First-principles data

formula; symmetry; case; theory; remark; result
amorphous H46Si30N14O10 at 1.978 g/cm³; -; -; r²SCAN+rVV10; "a learned potential made the glass; this method failed its lab check; its conductivities tend to be low"; "AF thermal conductivity at 100 K 0.297 W m⁻¹ K⁻¹; AF thermal conductivity at 150 K 0.388 W m⁻¹ K⁻¹; AF thermal conductivity at 200 K 0.453 W m⁻¹ K⁻¹; AF thermal conductivity at 250 K 0.506 W m⁻¹ K⁻¹; AF thermal conductivity at 400 K 0.617 W m⁻¹ K⁻¹; AF thermal conductivity at 500 K 0.662 W m⁻¹ K⁻¹"
FeB2; Pnma; -; LMBJ; -; calculated VBM–CBM gap 0.51 eV
BaCu4As2; R-3m; electrons; r²SCAN+SOC; The undoped crystal's own electrons and holes change the coefficient by 10 μV/K or more up to 10²¹ per cm³ at 300 K, up to 10²¹ at 600 K and up to 10²¹ at 900 K, and the second set's often at heavier doping and lower temperature too. Those values hang on the overlap, and on giving electrons and holes the same relaxation time. r2SCAN can close a real gap; S at carrier concentration 1e+21 cm⁻³ and T = 900 K -12 uV/K
zirconyl sulfate; C2/c; -; r2SCAN; -; "elastic stiffness constant C44 52.5 GPa; elastic stiffness constant C55 39.5 GPa; elastic stiffness constant C66 48.7 GPa; elastic stiffness constant C15 -29.9 GPa; elastic stiffness constant C25 -40.2 GPa; elastic stiffness constant C35 -23.5 GPa"
MgNa2Se4Si; C2; -; r2SCAN; -; E_f -1.11 eV per atom
In2Ga7; P-31m; -; r2SCAN; -; "elastic stiffness constant C11 59.8 GPa; elastic stiffness constant C12 42.3 GPa; elastic stiffness constant C13 44.4 GPa; elastic stiffness constant C33 104 GPa; elastic stiffness constant C44 31.1 GPa; elastic stiffness constant C15 12.8 GPa"
F4LiMn(110) surface; P21/c; slab thickness = 8.5 Å; PBEsol+DMFT; -; "highest long-lived on-site d-electron moment in the paramagnetic (PM) phase 3.926 μB; largest instantaneous d-shell magnetic moment 3.976 μB"
CaSe2Sr; P4/nmm; Mn substitutional on Ca, Δμ at the growth limit of lowest defect ΔH_f; r²SCAN+rVV10 with HSE06 band edges; -; energy of formation for net charge -1 with the electron chemical potential at the VBM 4.06 eV